{"formula": "amorphous (Al2O3)0.5(SiO2)0.462(Ta2O5)0.038", "xc": "a learned potential", "dens. [g/cm3]": 3.001, "atomic density [atoms/nm³]": 78.426, "cation coordination number (average)": 4.331}
{"formula": "CdO6SeTi", "sg": "P-31c, No. 163", "xc": "DFT (r2SCAN)", "crystallographic density Dx [g/cm3]": 5.339, "average nearest-neighbor distance [Å]": 1.879, "cell length a [Å]": 5.015, "length of lattice vector c [Å]": 9.573, "average distance from the Se site to its 6 nearest neighbors [Å]": 1.803}
{"formula": "AuGa3La2Pt4", "sg": "P-4m2, No. 115", "xc": "DFT (r2SCAN)", "crystallographic density Dx [g/cm3]": 12.3}
{"formula": "Be2Ge5N8", "sg": "P21/m", "xc": "DFT (r2SCAN)", "crystallographic density Dx [g/cm3]": 5.21, "ΔE vs. competing phases [meV per atom]": 66, "atomisation energy per atom [eV per atom]": 4.77}
{"formula": "C8Hf9Hg5", "sg": "P-3m1, No. 164", "xc": "DFT (r2SCAN)", "crystallographic density Dx [g/cm3]": 12.87, "ΔE vs. competing phases [meV per atom]": 14, "atomisation energy per atom [eV per atom]": 6.29, "electronic DOS g(EF) [per eV per atom]": 0.27}
{"formula": "Lu2Hf2O7 (lutetium hafnate)", "sg": "C2/m, No. 12", "xc": "DFT (r2SCAN)", "crystallographic density Dx [g/cm3]": 7.92, "ΔE vs. competing phases [meV per atom]": 129, "atomisation energy per atom [eV per atom]": 7.47, "observed": "Lu2Hf2O7 (defect-fluorite, Fm-3m): density = 9.95 g/cm³"}
{"formula": "Al2O3 (alumina)", "sg": "Pna2_1, No. 33", "xc": "DFT (r2SCAN)", "crystallographic density Dx [g/cm3]": 3.77, "ΔE vs. competing phases [meV per atom]": 24, "atomisation energy per atom [eV per atom]": 6.43, "observed": "density = 3.72 g/cm³ (κ); Al2O3 (phase not stated): cohesive energy = 3077 kJ/mol (atomization enthalpy at 298 K, from tabulated formation and atomization enthalpies, thermochemical cycle)"}
{"formula": "Ag2F6P", "sg": "C2/c, No. 15", "xc": "DFT (r2SCAN)", "crystallographic density Dx [g/cm3]": 4.93}
{"formula": "AgO3Pr", "sg": "R-3c, No. 167", "xc": "DFT (PBEsol)", "crystallographic density Dx [g/cm3]": 7.549, "average nearest-neighbor distance [Å]": 2.153, "cell length a [Å]": 5.856, "length of lattice vector c [Å]": 13.19, "average distance from the Ag site to its 6 nearest neighbors [Å]": 2.161}
{"formula": "O5Pd2TiTl", "sg": "Imma, No. 74", "xc": "DFT (r2SCAN)", "crystallographic density Dx [g/cm3]": 7.89, "ΔE vs. competing phases [meV per atom]": 117, "atomisation energy per atom [eV per atom]": 4.73, "electronic DOS g(EF) [per eV per atom]": 0.27}
{"formula": "Co6SiTa6", "sg": "R-3m, No. 166", "xc": "DFT (PBEsol)", "crystallographic density Dx [g/cm3]": 14.12, "electronic DOS g(EF) [per eV per atom]": 0.83}
{"formula": "CSb7", "sg": "P2/m, No. 10", "xc": "r2SCAN+rVV10", "crystallographic density Dx [g/cm3]": 6.37, "ΔE vs. competing phases [meV per atom]": 86, "atomisation energy per atom [eV per atom]": 3.32, "electronic DOS g(EF) [per eV per atom]": 0.07}
{"formula": "I2Lu2S", "sg": "R-3m, No. 166", "xc": "DFT (r2SCAN)", "crystallographic density Dx [g/cm3]": 7.27, "ΔE vs. competing phases [meV per atom]": -4, "atomisation energy per atom [eV per atom]": 4.49, "electronic DOS g(EF) [per eV per atom]": 0.21}
{"formula": "Ba2MoPdTe4", "sg": "P-1, No. 2", "xc": "DFT (r2SCAN)", "crystallographic density Dx [g/cm3]": 6.13, "ΔE vs. competing phases [meV per atom]": 70, "atomisation energy per atom [eV per atom]": 4.02, "electronic DOS g(EF) [per eV per atom]": 0.31}
{"formula": "inverse Heusler AlCoFe2", "xc": "DFT (r2SCAN)", "crystallographic density Dx [g/cm3]": 7.04, "ΔE vs. competing phases [meV per atom]": 69, "atomisation energy per atom [eV per atom]": 4.63, "electronic DOS g(EF) [per eV per atom]": 0.80}
{"formula": "C2LiMnO6", "sg": "P-1, No. 2", "xc": "DFT (r2SCAN)", "crystallographic density Dx [g/cm3]": 3.26, "ΔE vs. competing phases [meV per atom]": -14, "atomisation energy per atom [eV per atom]": 5.48}
{"formula": "IrMn2", "sg": "P4/mmm, No. 123", "xc": "DFT (r2SCAN)", "crystallographic density Dx [g/cm3]": 12.02, "ΔE vs. competing phases [meV per atom]": 6, "atomisation energy per atom [eV per atom]": 4.93}
{"formula": "LiMoO2", "sg": "I4_1/amd, No. 141", "xc": "r2SCAN+U", "crystallographic density Dx [g/cm3]": 5.65, "ΔE vs. competing phases [meV per atom]": -36}
{"formula": "AuNSSi", "sg": "Pna2_1, No. 33", "xc": "r2SCAN+rVV10", "crystallographic density Dx [g/cm3]": 6.45, "ΔE vs. competing phases [meV per atom]": 88, "atomisation energy per atom [eV per atom]": 4.79}
{"formula": "Ge2NbO6", "sg": "P21/c", "xc": "DFT (r2SCAN)", "crystallographic density Dx [g/cm3]": 6.10, "ΔE vs. competing phases [meV per atom]": 47, "atomisation energy per atom [eV per atom]": 5.61}
{"formula": "Ni3V2O8 (nickel orthovanadate)", "sg": "P-1, No. 2", "xc": "DFT (r2SCAN)", "crystallographic density Dx [g/cm3]": 4.580, "average nearest-neighbor distance [Å]": 1.763, "cell length a [Å]": 5.058, "unit cell dimension b [Å]": 5.139, "length of lattice vector c [Å]": 6.486, "average Ni-site bond length (first coordination sphere) [Å]": 1.961, "observed": "Ni3V2O8 (Cmce): density = 4.86 g/cm³ (powder, X-ray density, X-ray and neutron diffraction)"}
{"formula": "amorphous Si0.53Ca0.47O1.19N0.227", "xc": "r2SCAN+rVV10", "remark": "a learned potential made the glass", "mass density ρm [g/cm3]": 2.88}
{"formula": "U3Pt4", "sg": "R-3", "xc": "DFT (r2SCAN)", "crystallographic density Dx [g/cm3]": 16.72, "ΔE vs. competing phases [meV per atom]": 18, "atomisation energy per atom [eV per atom]": 6.47, "electronic DOS g(EF) [per eV per atom]": 1.33}
{"formula": "Al5Cu3IrRu", "sg": "Cm, No. 8", "xc": "DFT (r2SCAN)", "crystallographic density Dx [g/cm3]": 7.285, "average nearest-neighbor distance [Å]": 2.483, "cell length a [Å]": 11.71, "unit cell dimension b [Å]": 4.076, "length of lattice vector c [Å]": 7.062, "interaxial angle β in the conventional cell [deg]": 123.2}